First-principles data

When K2ZnI4 (dipotassium tetraiodozincate) (space group P21, #4) is calculated with r2SCAN+rVV10, the average partial charge on potassium by Bader partitioning is 0.84 e, the average partial charge on zinc by Bader partitioning is 0.80 e and the average partial charge on iodine by Bader partitioning is -0.62 e. When NaAgCrCl6 (space group C2, #5) is calculated with r2SCAN+U, the average partial charge on sodium by Bader partitioning is 0.90 e, the average partial charge on silver by Bader partitioning is 0.86 e, the average partial charge on chromium by Bader partitioning is 1.68 e and the average partial charge on chlorine by Bader partitioning is -0.57 e. We ran r²SCAN on NH4FrF2 (space group Pnma, #62) and found that its average partial charge on francium by Bader partitioning is 0.93 e, its average partial charge on nitrogen by Bader partitioning is -1.30 e, its average partial charge on hydrogen by Bader partitioning is 0.52 e and its average partial charge on fluorine by Bader partitioning is -0.86 e. When WCr2B4 (space group Immm) is calculated with r²SCAN, the average partial charge on tungsten by Bader partitioning is 1.18 e, the average partial charge on chromium by Bader partitioning is 0.91 e and the average partial charge on boron by Bader partitioning is -0.75 e. We ran r²SCAN on Sr2SiN2 (space group Cmce, #64) and found that its average partial charge on strontium by Bader partitioning is 1.46 e, its average partial charge on silicon by Bader partitioning is 1.41 e and its average partial charge on nitrogen by Bader partitioning is -2.16 e. When BaSrInSn (space group Amm2, #38) is calculated with r²SCAN, the average partial charge on barium by Bader partitioning is 1.18 e, the average partial charge on strontium by Bader partitioning is 1.35 e, the average partial charge on indium by Bader partitioning is -1.04 e and the average partial charge on tin by Bader partitioning is -1.49 e. When HoCoSi2 (space group Cmcm, #63) is calculated with r²SCAN, the average partial charge on holmium by Bader partitioning is 1.61 e, the average partial charge on cobalt by Bader partitioning is -1.05 e and the average partial charge on silicon by Bader partitioning is -0.28 e. We ran r²SCAN on Chevrel phase ErMo6S8 and found that its average partial charge on erbium by Bader partitioning is 2.02 e, its average partial charge on molybdenum by Bader partitioning is 0.98 e and its average partial charge on sulfur by Bader partitioning is -0.99 e. We ran r²SCAN on Pd5InAs (space group P4/mmm, #123) and found that its average partial charge on palladium by Bader partitioning is -0.20 e, its average partial charge on indium by Bader partitioning is 0.84 e and its average partial charge on arsenic by Bader partitioning is 0.16 e. We ran r²SCAN on Rb6Au3O (space group R-3, #148) and found that its average partial charge on rubidium by Bader partitioning is 0.73 e, its average partial charge on gold by Bader partitioning is -0.97 e and its average partial charge on oxygen by Bader partitioning is -1.48 e. When Cu7Te4 (space group P-3m1) is calculated with r²SCAN, the average partial charge on copper by Bader partitioning is 0.17 e and the average partial charge on tellurium by Bader partitioning is -0.30 e. When LaEu2Rh (space group Cmcm) is calculated with r²SCAN, the average partial charge on lanthanum by Bader partitioning is 0.53 e, the average partial charge on europium by Bader partitioning is 0.76 e and the average partial charge on rhodium by Bader partitioning is -2.06 e. We ran r²SCAN on Na5Nb2F13 (space group C2/m) and found that its average partial charge on sodium by Bader partitioning is 0.91 e, its average partial charge on niobium by Bader partitioning is 2.72 e and its average partial charge on fluorine by Bader partitioning is -0.77 e. When Sc4BiPSe2 (space group P2/m, #10) is calculated with r²SCAN, the average partial charge on scandium by Bader partitioning is 1.62 e, the average partial charge on bismuth by Bader partitioning is -1.51 e, the average partial charge on phosphorus by Bader partitioning is -1.98 e and the average partial charge on selenium by Bader partitioning is -1.49 e. When CaLaAgSe3 (space group P21/m, #11) is calculated with r2SCAN+rVV10, the average partial charge on silver by Bader partitioning is 0.12 e, the average partial charge on calcium by Bader partitioning is 1.54 e, the average partial charge on lanthanum by Bader partitioning is 1.82 e and the average partial charge on selenium by Bader partitioning is -1.16 e. We ran r²SCAN on CrNiP (space group Pnma, #62) and found that its average partial charge on chromium by Bader partitioning is 1.00 e, its average partial charge on nickel by Bader partitioning is -0.04 e and its average partial charge on phosphorus by Bader partitioning is -0.96 e. When Pd12Cu3Sn (space group P4/mmm, #123) is calculated with r²SCAN, the average partial charge on palladium by Bader partitioning is -0.15 e, the average partial charge on copper by Bader partitioning is 0.31 e and the average partial charge on tin by Bader partitioning is 0.91 e. When LaCoRhP2 (space group I-4m2) is calculated with r²SCAN, the average partial charge on lanthanum by Bader partitioning is 1.57 e, the average partial charge on cobalt by Bader partitioning is 0.24 e, the average partial charge on rhodium by Bader partitioning is -0.38 e and the average partial charge on phosphorus by Bader partitioning is -0.71 e. We ran r²SCAN on ScTiIr2 (space group P4/mmm, #123) and found that its average partial charge on scandium by Bader partitioning is 1.62 e, its average partial charge on titanium by Bader partitioning is 1.57 e and its average partial charge on iridium by Bader partitioning is -1.59 e. When Y2Cu5Zn5 (space group Pmmm) is calculated with r²SCAN, the average partial charge on yttrium by Bader partitioning is 1.69 e, the average partial charge on copper by Bader partitioning is -0.46 e and the average partial charge on zinc by Bader partitioning is -0.21 e. We ran r2SCAN+U on Rb2K4Co2O5 (space group P42/mnm, #136) and found that its average partial charge on rubidium by Bader partitioning is 0.80 e, its average partial charge on potassium by Bader partitioning is 0.80 e, its average partial charge on cobalt by Bader partitioning is 1.02 e and its average partial charge on oxygen by Bader partitioning is -1.37 e. When CrTcF6 (space group C2/m, #12) is calculated with r2SCAN+U, the average partial charge on chromium by Bader partitioning is 2.05 e, the average partial charge on technetium by Bader partitioning is 2.09 e and the average partial charge on fluorine by Bader partitioning is -0.69 e. When ordered Sr0.125Ca0.875 (space group Fm-3m, #225) is calculated with r²SCAN, the average partial charge on strontium by Bader partitioning is 0.84 e and the average partial charge on calcium by Bader partitioning is -0.03 e. When Zr6PtIn2 (space group P-62m, #189) is calculated with r²SCAN, the average partial charge on zirconium by Bader partitioning is 0.97 e, the average partial charge on platinum by Bader partitioning is -2.60 e and the average partial charge on indium by Bader partitioning is -1.60 e. When Sr3Y3MgTe8 (space group R-3m, #166) is calculated with r2SCAN+rVV10, the average partial charge on strontium by Bader partitioning is 1.45 e, the average partial charge on yttrium by Bader partitioning is 1.83 e, the average partial charge on magnesium by Bader partitioning is 1.65 e and the average partial charge on tellurium by Bader partitioning is -1.43 e. When Ba2AgSi3 (space group Fddd, #70) is calculated with r²SCAN, the average partial charge on barium by Bader partitioning is 1.24 e, the average partial charge on silver by Bader partitioning is -0.51 e and the average partial charge on silicon by Bader partitioning is -0.66 e. We ran r²SCAN on Ti4Sb (space group Imma, #74) and found that its average partial charge on titanium by Bader partitioning is 0.44 e and its average partial charge on antimony by Bader partitioning is -1.77 e. When Fe10GaB3 (space group Fm-3m, #225) is calculated with r²SCAN, the average partial charge on iron by Bader partitioning is 0.26 e, the average partial charge on gallium by Bader partitioning is 0.11 e and the average partial charge on boron by Bader partitioning is -0.92 e. We ran r²SCAN on PdAu3Zn4 (space group Pmma, #51) and found that its average partial charge on palladium by Bader partitioning is -0.45 e, its average partial charge on gold by Bader partitioning is -0.64 e and its average partial charge on zinc by Bader partitioning is 0.59 e. We ran r²SCAN on TiNb2Sn (space group P42/mmc, #131) and found that its average partial charge on titanium by Bader partitioning is 0.86 e, its average partial charge on niobium by Bader partitioning is 0.18 e and its average partial charge on tin by Bader partitioning is -1.22 e. When Y2MoTe3O12 (space group Pnma, #62) is calculated with r2SCAN+rVV10, the average partial charge on yttrium by Bader partitioning is 2.32 e, the average partial charge on molybdenum by Bader partitioning is 2.73 e, the average partial charge on tellurium by Bader partitioning is 2.42 e and the average partial charge on oxygen by Bader partitioning is -1.22 e. We ran r2SCAN+U on VP4O12 (space group C2/m, #12) and found that its average partial charge on vanadium by Bader partitioning is 2.34 e, its average partial charge on phosphorus by Bader partitioning is 3.87 e and its average partial charge on oxygen by Bader partitioning is -1.48 e.